DFT results

At the TM level, K2PtCl6-type Rb2WCl6 shows a density of states N(E) averaged over approximately E_F ± 0.2 eV of 1.183 states/eV per atom.
At the HSE06 level, Sc2CdGa2 [P4/mbm] (remark: doubtful: it relaxed to a cell whose proportions differ from the given one's by over 8%) shows a density of states N(E) averaged over approximately E_F ± 0.2 eV of 0.428 states/eV per atom.
At the r²SCAN level, YAg5As [P4/mmm] shows a density of states N(E) averaged over approximately E_F ± 0.2 eV of 0.422 states/eV per atom.
According to PBEsol+SOC, Fe2Ni2Al [R-3m] has a density of states N(E) averaged over approximately E_F ± 0.2 eV of 1.033 states/eV per atom, a maximum local spin moment of 2.454 Bohr magnetons and a largest orbital moment magnitude on any atom of 0.052 Bohr magnetons.